Calculated properties

## orthorhombic SrOsO<sub>3</sub> in Pnma
r²SCAN results
DOS(E<sub>F</sub>) (with SOC): 0.30 per eV per atom

## triclinic CaGeO<sub>3</sub> in P-1
r²SCAN results
mean atoms-in-molecules (AIM) basin volume for Ca: 12.4 Å³
mean atoms-in-molecules (AIM) basin volume for Ge: 7.8 Å³
mean atoms-in-molecules (AIM) basin volume for O: 15.8 Å³

## orthorhombic TaNbCN in Imm2, at the lattice parameters of TaMoCN
r²SCAN results
density of states within about 0.2 eV of the Fermi energy: 0.552 states/eV per atom
mean carrier speed at the Fermi energy: 3.316 10⁵ m/s
Drude plasma energy ħω_p averaged over directions: 4.371 eV
direction-averaged resistivity scaling figure of merit (ρ<sub>0λ</sub>): 9.783 10⁻¹⁶ Ω m²

## cubic B<sub>2</sub>O<sub>3</sub>(110) surface in Ia-3
r²SCAN results
VBM depth below vacuum: 8.7 eV

## Cs2CoRhS4 in Imm2
r²SCAN results
cell volume per atom: 29 Å³ per atom

## scheelite-type SrMoO4 in I41/a, Li on Sr's site
r²SCAN with HSE06 band edges results
emission bandwidth at room temperature for electron capture by a center of charge 0: 0.73 eV

## β-GaTe
AMSET without the carriers' screening of phonons (r²SCAN's bands fitted to HSE06's, with spin-orbit coupling) results
μ<sub>e</sub> (AMSET, 600 K): 155 cm² V⁻¹ s⁻¹
n-type PF_max at 600 K calculated with AMSET: 29.2 μW/(cm K²)
AMSET thermopower at n = 10¹⁹ cm⁻³ and T = 600 K: -321 μV K⁻¹
maximum n-type thermoelectric figure of merit at 600 K for an assumed κ<sub>L</sub>: 1.02
electron drift mobility along the second-best axis at T = 600 K from AMSET: 157 cm² V⁻¹ s⁻¹
electron POP scattering rate at 600 K (undoped crystal): 38.7 per ps

## orthorhombic FeAl<sub>3</sub>Si<sub>2</sub> in Pbcn
r²SCAN results
F<sub>vib</sub>(50 K): 51 meV atom⁻¹
F<sub>vib</sub>(100 K): 50 meV atom⁻¹
F<sub>vib</sub>(200 K): 40 meV atom⁻¹
F<sub>vib</sub>(298 K): 22 meV atom⁻¹
F<sub>vib</sub>(600 K): -73 meV atom⁻¹
F<sub>vib</sub>(1000 K): -257 meV atom⁻¹

## tetragonal Ru<sub>2</sub>NiSi in P4/mmm
HSE results
theoretical band gap E<sub>g</sub>: 0.0 eV

## tetragonal Mg<sub>3</sub>Cu<sub>2</sub>In in P4/mmm
r²SCAN results
room-temperature resistivity: 6 micro-ohm cm

## C4H2CsN3O4 in P21/c
r²SCAN with spin–orbit coupling results
magnitude of the valence-band spin splitting: 0.00 meV
linear-in-k valence-band spin-splitting parameter: 0.00 eV Å
conduction-electron spin splitting: 0.00 meV
conduction band spin splitting parameter α<sub>c</sub>: 0.00 eV Å

## triclinic InSnSe<sub>3</sub> in P-1
r²SCAN with spin–orbit coupling results
remark: The undoped crystal's own electrons and holes change the coefficient by 10 μV/K or more up to 10²¹ per cm³ at 300 K, up to 10²¹ at 600 K and up to 10²¹ at 900 K, and the second set's often at heavier doping and lower temperature too. Those values, of which some even have their sign reversed, hang on the overlap, and on giving electrons and holes the same relaxation time. r2SCAN can close a real gap. HSE06 gives these bands no gap
undoped Seebeck coefficient along the best-conducting direction at room temperature: -2 μV K⁻¹
undoped Seebeck coefficient along the best-conducting direction at 600 K: -3 μV K⁻¹
undoped Seebeck coefficient along the best-conducting direction at 900 K: -5 μV K⁻¹
undoped Seebeck coefficient along the second-best conducting direction at room temperature: 6 μV K⁻¹
undoped Seebeck coefficient along the second-best conducting direction at 600 K: 12 μV K⁻¹
undoped Seebeck coefficient along the second-best conducting direction at 900 K: 20 μV K⁻¹

## tetragonal LaScSi in P4/nmm
r²SCAN results
average Bader charge of La: 1.14 e
average Bader charge of Sc: 1.26 e
average Bader charge of Si: -2.39 e

## trigonal Ho<sub>2</sub>O<sub>2</sub>Se in P-3m1
r²SCAN results
highest polar LO phonon frequency: 564 cm-1

## tetragonal CaGa<sub>2</sub>Te<sub>4</sub> in I-4
r²SCAN+rVV10 results
E<sub>form</sub>: -0.8 eV/atom

## Si (110) on Ga<sub>2</sub>AsP (100) [zincblende (110)]
HSE results
remark: not checked against measurements
hole barrier from Si into Ga<sub>2</sub>AsP: -0.01 eV
electron barrier from Ga<sub>2</sub>AsP into Si: -0.65 eV

## orthorhombic Ca<sub>3</sub>WN<sub>3</sub> in Cmcm
r²SCAN results
remark: the magnetic order is undecided
net magnetic moment μ: 0.1 μB per atom

## Be0.5Zn0.5SiN2 in Pna21, random alloy
HSE results
theoretical band gap E<sub>g</sub>: 6.0 eV

## hexagonal Hf<sub>3</sub>RhCo<sub>2</sub>Al<sub>3</sub>(10-10) surface in P-62m, 17.8-Å-thick slab
SevenNet-0 (machine-learned potential) results
surface energy γ: 1.7 J/m2

## monoclinic ZrNbO<sub>4</sub> in C2/m
r²SCAN results
E<sub>form</sub>: -3.2 eV/atom

## ScMnFeGe2 in I-4m2
r²SCAN results
local magnetic moment on Sc: -0.06 μ_B
local magnetic moment on Mn: 3.08 μ_B
local magnetic moment on Fe: 2.36 μ_B
local magnetic moment on Ge: -0.08 μ_B

## AgGaSe<sub>2</sub> (110)/MgGeAs<sub>2</sub> (110) interface
r²SCAN+rVV10 results
work of separation (WoS): 1.27 J/m2
shortest interatomic distance across the interface: 2.40 Å
interface dipole Δ: 0.25 eV

## tetragonal Cu<sub>3</sub>CrS<sub>4</sub> in I-42m
r²SCAN results
local magnetic moment on Cr: 1.87 μ_B
local magnetic moment on S: -0.11 μ_B

## rhombohedral Ba<sub>3</sub>Sc<sub>4</sub>O<sub>9</sub> in R-3m, Ba vacancy (VBa), Wyckoff position 6c at (0, 0, 0.42), growth conditions giving the defect its lowest formation energy
r²SCAN with HSE06 band edges results
defect formation energy ΔH<sub>D</sub>,q (q = +2, E<sub>F</sub> = E<sub>V</sub>): 2.91 eV
defect formation energy ΔH<sub>D</sub>,q (q = +1, E<sub>F</sub> = E<sub>V</sub>): 3.14 eV
defect formation energy ΔH<sub>D</sub>,q (q = 0, E<sub>F</sub> = E<sub>V</sub>): 3.50 eV
defect formation energy ΔH<sub>D</sub>,q (q = -1, E<sub>F</sub> = E<sub>V</sub>): 4.02 eV
defect formation energy ΔH<sub>D</sub>,q (q = -2, E<sub>F</sub> = E<sub>V</sub>): 4.71 eV

## monoclinic MoMnC in P2/m
r²SCAN+DMFT at 600 K with a fixed double counting results
magnetic-ion PDOS normalized to the total DOS at the poorer DMFT gap edge (0 when the gap is absent or determined by a wide band): 0.00 %

## orthorhombic Mg<sub>8</sub>B<sub>5</sub>N<sub>10</sub>I in Imma, I vacancy (VI)
r²SCAN with HSE06 band edges results
emission FWHM at room temperature for hole capture in charge state 0: 0.52 eV

## monoclinic Ti<sub>2</sub>FeRu<sub>4</sub>RhB<sub>2</sub> in P2/m
r²SCAN results
theoretical band gap E<sub>g</sub>: 0.0 eV

## tetragonal Cu<sub>2</sub>MnF<sub>8</sub> in I-42m
r²SCAN+U results
theoretical band gap E<sub>g</sub>: 0.5 eV

## amorphous 83.5SiO<sub>2</sub>–9.9B<sub>2</sub>O<sub>3</sub>–6.6TiO<sub>2</sub> (mol%)
r²SCAN+rVV10 results
remark: a learned potential made the glass
mass density: 2.190 g/cc
Young's modulus E: 53.633 GPa
mean cation coordination number: 3.838
mean bond distance: 1.600 Å
formation energy: -2.908 eV/atom

## monoclinic Pt<sub>3</sub>Si, biaxial ε<sub>∥</sub> = -1%, (100) plane
PET-OMat-S (machine-learned potential) results
E<sub>strain</sub>: 2.528 meV atom⁻¹
direction-averaged in-plane stress σ<sub>ip</sub> (positive for tension): -2.605 GPa

## PdAl2O4H in P63/mmc
r²SCAN results
remark: the magnetic order is undecided
net magnetic moment μ: 0.0 μB per atom

## rhombohedral ZrMn<sub>3</sub> in R-3m
r²SCAN results
number of 4d electrons per zirconium atom in filled states: 3.2
mean energy of the filled zirconium 4d states measured from the Fermi level: -1.69 eV
number of 3d electrons per manganese atom in filled states: 5.6
mean energy of the filled manganese 3d states measured from the Fermi level: -2.94 eV